crystal  symmetry  functional  result
C3H20N4O10  Fmm2  r²SCAN+D3(BJ)  cell volume 1153 Å³; number of atoms in the cell 148
Al5P4Sb  I-4m2  N12  unit-cell volume (20 atoms) 425.5 Å³
Cr2NbCN2  P3m1  DFT (r2SCAN)  cell volume V 54.60 Å³; number of atoms in the cell 6; volume per atom 9.099 Å³
monoclinic YKRb2F6  -  DFT (r2SCAN)  conventional cell volume (20 atoms) 395.0 Å³; volume per atom 19.75 Å³
Li2Ge2O5  Ccc2  DFT (r2SCAN)  cell volume V (36 atoms) 451.1 Å³
YNbO4  P21  DFT-PBEsol  conventional cell volume 141.2 Å³; number of atoms in the cell 12
ZnMg3Se3Te  Pmm2  DFT (r2SCAN)  conventional cell volume (8 atoms) 215.2 Å³; volume per atom 26.90 Å³
K2S  Fm-3m  vdW-DF-cx  unit cell volume (Z = 4) 401.0 Å³